First-principles data

DFT (PBE) gives BaTe3 (barium tritelluride) in P-42_1m, #113 a cell volume V of 286.6 Å³ and a number of formula units Z of 2. r2SCAN meta-GGA predicts that Hf3AlC2 in P-3m1, #164 has a unit cell volume (Z = 12) of 1062 Å³ and a volume per atom of 14.75 Å³. r2SCAN+SOC predicts that Ti3TaIn2 in P4/mmm, #123 has a unit-cell volume of 111.0 Å³ and a number of atoms in the cell of 6. r2SCAN meta-GGA gives HfTiSe4 in P-4m2, #115 a volume of the conventional unit cell of 135.9 Å³ and a number of atoms in the cell of 6. r2SCAN+rVV10 gives ZrSnI6 in P-31c a volume of the unit cell of 660.2 Å³ and a number of formula units Z of 2. HSE06 hybrid DFT predicts that SrCaGaPN4 in I-4, #82 has a unit-cell volume (16 atoms) of 206.1 Å³ and a volume per atom of 12.88 Å³. DFT (PBEsol) predicts that Zn2Hg2Se3Te in Pm, #6 has a volume of the conventional unit cell (8 atoms) of 214.5 Å³. r2SCAN meta-GGA gives NdTeCl in P4/nmm, #129 a unit cell volume (6 atoms) of 164.4 Å³.